| Crystal | Symmetry | Theory | Share of the lattice thermal conductivity that is tunnelling between modes at 300 K by the Boltzmann equation in r2SCAN+U [%] | Mean width of the phonons, as a share of their frequency, at 300 K by the Boltzmann equation in r2SCAN+U [%] |
|---|---|---|---|---|
| MnFeO3 | Ibca | Boltzmann equation in r2SCAN+U | 9.74 | 2.16 |
| SrCaMn(PO4)2 | P-1 | Boltzmann equation in r2SCAN+U | 23.00 | 3.30 |